First-principles data

C3Hf2Mo2 (I4/mmm, tetragonal) by PBEsol+DMFT => coefficient of the T-linear term in the electronic heat capacity 8.883 mJ/(mol K²)
Fe2InTi2 (P4/mbm, tetragonal) by PBEsol+DMFT => coefficient of the T-linear term in the electronic heat capacity 26.825 mJ/(mol K²)
AsCuPbS4 (C2, monoclinic) by PBEsol+DMFT => coefficient of the T-linear term in the electronic heat capacity 7.651 mJ/(mol K²)
V2Ni3Pd (Pmm2) by PBEsol+DMFT => coefficient of the T-linear term in the electronic heat capacity 18.522 mJ/(mol K²)
Ni5Zn (Cmmm, orthorhombic), lattice fixed to that of MgNi5 by PBEsol+DMFT => coefficient of the T-linear term in the electronic heat capacity 75.30 mJ/(mol K²)
neodymium cuprate (Nd2CuO4) (I4/mmm, tetragonal) by PBEsol+DMFT => coefficient of the T-linear term in the electronic heat capacity 3.031 mJ/(mol K²)
Ir2LaScTi(100) (I-4m2, tetragonal), d_slab = 4.3 Å by PBEsol+DMFT => coefficient of the T-linear term in the electronic heat capacity 8.090 mJ/(mol K²)
TiMn2Ga (Fm-3m), on the lattice of TiRu2Ga by PBEsol+DMFT => coefficient of the T-linear term in the electronic heat capacity 59.48 mJ/(mol K²)